DFT results

[PBEsol+DMFT at 600 K with a fixed double counting, paramagnetic] NbMn6Al6Si8 in I4/mmm, tetragonal, double counting: fixed, bands: pbesol, kelvin: 600: band gap of the paramagnetic state from DMFT = 0.0 eV, effective mass enhancement from dynamical mean-field theory = 1.17, DMFT Sommerfeld coefficient Cel/T per formula unit = 4.6 mJ/(mol K²), largest long-time local moment (z component, paramagnetic DMFT) = 0.10 μB, max. local √⟨m_z²⟩ (DMFT) = 1.76 μB
[r2SCAN+DMFT at 600 K with a fixed double counting, paramagnetic] Mn7Al19 in P-3m1, trigonal, double counting: fixed, bands: r2scan, kelvin: 600: band gap of the paramagnetic state from DMFT = 0.0 eV, largest long-time local moment (z component, paramagnetic DMFT) = 1.88 μB, max. local √⟨m_z²⟩ (DMFT) = 2.55 μB
[r2SCAN+DMFT at 600 K with a fixed double counting, paramagnetic] Nb2Mn3Ge in P63/mmc, hexagonal, double counting: fixed, bands: r2scan, kelvin: 600: band gap of the paramagnetic state from DMFT = 0.0 eV, largest long-time local moment (z component, paramagnetic DMFT) = 1.23 μB, max. local √⟨m_z²⟩ (DMFT) = 2.32 μB
[PBEsol+DMFT at 600 K with a fixed double counting, paramagnetic] TiNb2C2 in C2/c: band gap of the paramagnetic state from DMFT = 0.0 eV, effective mass enhancement from dynamical mean-field theory = 1.12, DMFT Sommerfeld coefficient Cel/T per formula unit = 9.8 mJ/(mol K²), instantaneous local moment from dynamical mean-field theory = 1.698 μB, long-time local moment from DMFT = 0.10 μB
[PBEsol+DMFT at 600 K, paramagnetic] Ni2Fe10O15(SeO3)2 in R32, rhombohedral, double counting: following, kelvin: 600: band gap of the paramagnetic state from DMFT = 3.6 eV, largest long-time local moment (z component, paramagnetic DMFT) = 4.72 μB, max. local √⟨m_z²⟩ (DMFT) = 4.74 μB
[PBEsol+DMFT at 600 K, paramagnetic] CoNb2N3 in P-62m, hexagonal, double counting: following, bands: pbesol, kelvin: 600: band gap of the paramagnetic state from DMFT = 0.0 eV, effective mass enhancement from dynamical mean-field theory = 2.00, DMFT Sommerfeld coefficient Cel/T per formula unit = 14.4 mJ/(mol K²), largest long-time local moment (z component, paramagnetic DMFT) = 0.70 μB, max. local √⟨m_z²⟩ (DMFT) = 1.62 μB
[r2SCAN+DMFT at 600 K with a fixed double counting, paramagnetic] KNb2Fe4P4 in I4/mmm, tetragonal, double counting: fixed, bands: r2scan, kelvin: 600: band gap of the paramagnetic state from DMFT = 0.0 eV, largest long-time local moment (z component, paramagnetic DMFT) = 1.25 μB, max. local √⟨m_z²⟩ (DMFT) = 2.02 μB
[r2SCAN+DMFT at 600 K with a fixed double counting, paramagnetic] WCo3 in P-6m2: band gap of the paramagnetic state from DMFT = 0.0 eV, max. local √⟨m_z²⟩ (DMFT) = 1.57 μB, largest long-time local moment (z component, paramagnetic DMFT) = 0.70 μB
[r2SCAN+DMFT at 600 K with a fixed double counting, paramagnetic] ZrFe3Co3Ga6 in P-1, triclinic: band gap of the paramagnetic state from DMFT = 0.0 eV, max. local √⟨m_z²⟩ (DMFT) = 2.25 μB, largest long-time local moment (z component, paramagnetic DMFT) = 1.70 μB
[PBEsol+DMFT at 600 K with a fixed double counting, paramagnetic] MnFeB3 in Cmcm: band gap of the paramagnetic state from DMFT = 0.0 eV, max. local √⟨m_z²⟩ (DMFT) = 2.31 μB, largest long-time local moment (z component, paramagnetic DMFT) = 1.50 μB
[PBEsol+DMFT at 600 K with a fixed double counting, paramagnetic] Y3Co3Ga8 in Immm, orthorhombic: band gap of the paramagnetic state from DMFT = 0.0 eV, effective mass enhancement from dynamical mean-field theory = 1.62, DMFT Sommerfeld coefficient Cel/T per formula unit = 38.1 mJ/(mol K²), max. local √⟨m_z²⟩ (DMFT) = 1.57 μB, largest long-time local moment (z component, paramagnetic DMFT) = 0.71 μB
[r2SCAN+DMFT at 600 K with a fixed double counting, paramagnetic] Fe5Al6 in I4/mmm, tetragonal, double counting: fixed, kelvin: 600: band gap of the paramagnetic state from DMFT = 0.0 eV